{"compound": "Na₂YSbO₄", "space_group": "P2/m", "method": "DFT (PBEsol)", "average nearest-neighbor distance at the 6-coordinate Sb site [Å]": 2.332}